{"compound": "monoclinic YCaSr2Te4", "space_group": "P2/m", "method": "r2SCAN+rVV10", "distance between the nearest yttrium and tellurium atoms [Å]": 3.12, "distance between the nearest calcium and tellurium atoms [Å]": 3.16, "distance between the nearest strontium and tellurium atoms [Å]": 3.27}
{"compound": "LuYO4", "system": "(010) film, about 7 Å thick (on the ordered crystal's own axes)", "method": "LDA", "calculated band-gap energy [eV]": 2.64}
{"compound": "tetragonal Fe2CoNb3", "space_group": "P4/mmm", "method": "r²SCAN", "density [g/cc]": 8.540, "mean distance to the closest neighbouring atom [Å]": 2.664, "a [Å]": 3.084, "c-axis length [Å]": 9.186, "average distance from the Co site to its 8 nearest neighbors [Å]": 2.667}
{"compound": "amorphous B62Ca21Si17 oxynitride with 32% N", "method": "r2SCAN+rVV10", "remark": "a learned potential made the glass", "average bond length d_avg [Å]": 1.806, "ΔE_form [eV atom⁻¹]": -2.218}
{"compound": "monoclinic PuEr2Cs2S6", "space_group": "C2/m", "method": "HSE", "remark": "4f levels left out", "calculated band-gap energy [eV]": 2.15}
{"compound": "tetragonal NiTiMg", "space_group": "P4/nmm", "method": "HSE", "remark": "doubtful: it includes the strain energy of another functional's geometry", "ΔH_f [eV atom⁻¹]": -0.24}
{"compound": "orthorhombic Be2ZnS3", "space_group": "Fdd2", "system": "V_{Be}, Wyckoff site 8a, x = 0, y = 0, z = 0.5", "method": "r2SCAN with HSE06 band edges", "remark": "further charges may be stable", "transition level (+2/0) above E_v [eV]": 0.58, "transition level (+2/0) below E_c [eV]": 3.52, "double acceptor level (-1/-2) above E_v [eV]": 1.53, "double acceptor level (-1/-2) below E_c [eV]": 2.57}
{"compound": "La2Cu4Ga3Sn", "space_group": "P-4m2", "method": "r²SCAN", "La 5d partial density of states at the Fermi level per eV per La atom": 0.90, "La 4f partial density of states at the Fermi level per eV per La atom": 0.086, "Cu 3d partial density of states at the Fermi level per eV per Cu atom": 0.13, "Ga 4s partial density of states at the Fermi level per eV per Ga atom": 0.040, "Ga 4p partial density of states at the Fermi level per eV per Ga atom": 0.53, "Sn 5s partial density of states at the Fermi level per eV per Sn atom": 0.033}
{"compound": "cubic NiIr", "space_group": "Pm-3m", "method": "vdW-DF2", "ΔH_f [eV atom⁻¹]": 0.11}
{"compound": "monoclinic Al2InSb3", "space_group": "Cc", "system": "at 300 kelvin", "method": "r2SCAN+rVV10", "cubic anharmonic force as a percentage of the harmonic force at classical thermal displacements": 18, "100 × τ_4ph⁻¹/τ_total⁻¹ for heat-carrying modes": 14, "coherence contribution to lattice thermal conductivity in percent": 1}
{"compound": "rutile tungsten(IV) oxide", "system": "(101) slab, 9.4-Å-thick slab", "method": "PET-OMAD-S (machine-learned potential)", "surface formation energy [J m⁻²]": 1.15}
{"compound": "monoclinic Al3InN4", "space_group": "Cm", "system": "conduction electrons", "method": "HSE06+SOC", "thermoelectric power at 600 K and a carrier density of 1e+18 cm⁻³ [μV K⁻¹]": -413, "thermoelectric power at 600 K and a carrier density of 1e+19 cm⁻³ [μV K⁻¹]": -222, "thermoelectric power at 600 K and a carrier density of 1e+20 cm⁻³ [μV K⁻¹]": -75}
{"compound": "cubic BiAu4Y", "space_group": "F-43m", "method": "r²SCAN", "mean atomic volume [Å³ per atom]": 21.2}
{"compound": "KBaCuBr4", "space_group": "P21/m", "method": "r2SCAN+rVV10", "magnitude of the Ba quadrupole coupling constant [MHz]": 39.0, "max. NQR freq. (Ba) [MHz]": 21.8, "EFG V_zz (Cu) [×10²¹ V/m²]": -0.66, "asymmetry parameter η of the Cu EFG tensor": 0.58, "magnitude of the Cu quadrupole coupling constant [MHz]": 3.49, "max. NQR freq. (Cu) [MHz]": 1.84}
{"compound": "In0.125Al0.5625Ga0.3125N/GaN heterojunction grown on GaN(0001)", "method": "HSE06+SOC", "remark": "this method failed a lab check: barrier for holes", "VBO (first layer relative to the second layer) [eV]": -0.314}
{"compound": "monoclinic Co3(PO4)2·H2O", "space_group": "P2_1/c", "method": "r2SCAN+U", "energy above the convex hull [meV per atom]": 12, "density [g/cc]": 3.58}
{"compound": "hexagonal BiAgSr", "space_group": "P6_3/mmc", "system": "p-type carriers", "method": "r2SCAN+SOC", "remark": "The undoped crystal's own electrons and holes change the coefficient by 10 μV/K or more up to 10¹⁹ per cm³ at 300 K, up to 10²⁰ at 600 K and up to 10²⁰ at 900 K, and the second set's often at heavier doping and lower temperature too. Those values, of which some even have their sign reversed, hang on the overlap, and on giving electrons and holes the same relaxation time. r2SCAN can close a real gap", "thermoelectric power at room temperature and a carrier density of 1e+18 cm⁻³ [μV K⁻¹]": -48, "thermoelectric power at room temperature and a carrier density of 1e+20 cm⁻³ [μV K⁻¹]": 40}
{"compound": "tetragonal VTaTi2Ge2", "space_group": "P-4m2", "system": "lattice fixed to that of Ti2ZrVGe2", "method": "HSE", "min. optical phonon freq. at Γ (imag. as negative) [cm⁻¹]": 107.2}
{"compound": "Cu3(TeO3)Cl3", "space_group": "P-1", "method": "r2SCAN+U", "Cu 3d orbital occupancy per atom": 9.4, "Cu 3d-band center vs. VBM (occupied states) [eV]": -3.24, "O 2p orbital occupancy per atom": 5.1, "O 2p-band center vs. VBM (occupied states) [eV]": -4.25, "Te 5s orbital occupancy per atom": 1.4, "Te 5s-band center vs. VBM (occupied states) [eV]": -9.41}
{"compound": "Ag2PtF6", "space_group": "P42/mnm", "method": "r²SCAN", "m_h* (ab plane) [m_0]": 4.1, "effective mass of holes in the c direction [m_0]": 12}
{"compound": "orthorhombic Ge2ON2", "space_group": "Cmc2_1", "method": "r²SCAN", "EFG V_zz (Ge) [×10²¹ V/m²]": -1.96, "asymmetry parameter η of the Ge EFG tensor": 0.92, "magnitude of the Ge quadrupole coupling constant [MHz]": 9.28, "max. NQR freq. (Ge) [MHz]": 1.44, "EFG V_zz (O) [×10²¹ V/m²]": 12.1, "asymmetry parameter η of the O EFG tensor": 0.38}
{"compound": "monoclinic TiCoKSe3", "space_group": "P2_1/m", "method": "r²SCAN", "energy offset ΔE to the next same-spin valence band [eV]": 0.14}
{"compound": "BaPtRuO6", "space_group": "P312", "method": "r²SCAN", "elastic constant C11 [GPa]": 191, "elastic constant C12 [GPa]": 117, "elastic constant C13 [GPa]": 59.4, "elastic constant C33 [GPa]": 102, "elastic constant C44 [GPa]": 30.2, "elastic constant C15 [GPa]": 13.7}
{"compound": "orthorhombic Ba3P3O10Cl", "space_group": "Pca2_1", "method": "HSE", "ΔH_f [eV atom⁻¹]": -2.84}